formula & symmetry & case & method & remark & result \\
\hline
rhombohedral NaYSeTe & R3m & - & GGA-PBEsol & without LO-TO splitting & maximum zone-center phonon frequency (no LO-TO splitting) 202 cm-1 \\
LiNiAl2 & P4/mmm & (001) surface, no spin & r²SCAN & - & surface formation energy 1.07 J/m2 \\
BaPtP & P213 & - & r²SCAN & - & real relative permittivity (n² − k²) at 633 nm 9.7; imaginary relative permittivity (2nk) at 633 nm 9.9 \\
CaPtAl2Si & I4mm & - & r²SCAN & - & unscreened free-carrier plasma energy ħω_p 4.70 eV; lowest bare plasma energy over all polarisations 4.01 eV; lowest plasmon energy ħω_pl 15.73 eV; opaque-surface solar absorptance α_sol 48 %; T_lum (film thickness 10 nm) 18 %; hyperbolic bandwidth 0.00 eV \\
Hf4AgAuN2 & Amm2 & - & r²SCAN & - & imaginary part of the interband dielectric function at 0.5 eV 40; imaginary part of the interband dielectric function at 0.75 eV 34; imaginary part of the interband dielectric function at 1 eV 29; imaginary part of the interband dielectric function at 1.25 eV 26; imaginary part of the interband dielectric function at 1.5 eV 27; imaginary part of the interband dielectric function at 2 eV 22 \\
tetragonal MgZnTe2 & P-4m2 & point defect Li_Zn & r2SCAN+rVV10 with HSE06 band edges & further charges may be stable & transition level ε(0/−) measured from the VBM 0.26 eV; transition level ε(0/−) measured down from the CBM 2.29 eV \\
Fe2ScMoO6 & R3 & - & r2SCAN+U & - & E(lowest collinear) − E(spin spiral) 7.4 meV per magnetic atom; turn angle per unit length of the magnetic spiral 161 ° per nm; modulation period of the spiral spin structure 22 Å; angular deviation δθ from collinearity for the nearest twisted spin pair in the magnetic spiral 57 ° \\
orthorhombic Ge(PO4)F & Pnma & conduction electrons & r2SCAN + spin-orbit coupling & - & Seebeck coefficient (1e+18 cm⁻³ doping, 600 K) -499 μV K⁻¹; Seebeck coefficient (1e+19 cm⁻³ doping, 600 K) -303 μV K⁻¹; Seebeck coefficient (1e+20 cm⁻³ doping, 600 K) -128 μV K⁻¹ \\
monoclinic PuHfBr6 & C2/m & - & r2SCAN+rVV10 & - & net magnetization 0.00 μB per atom \\
ScAlCO(01-12)/hexagonal GaN(10-10) interface & - & - & r2SCAN+rVV10 with HSE06 band edges & - & valence band discontinuity ΔEv (positive if higher in ScAlCO) 2.37 eV; conduction band discontinuity ΔEc (positive if higher in ScAlCO) 0.338 eV \\
rhombohedral PbB2ZrS6 & R-3 & - & AM05 & doubtful: it includes the strain energy of another functional's geometry & formation energy per atom -0.62 eV/atom \\
monoclinic AlTaO4 & C2/m & point defect Ti_Ta & r2SCAN with HSE06 band edges & - & transition level ε(0/−) measured from the VBM 1.31 eV; transition level ε(0/−) measured down from the CBM 4.44 eV \\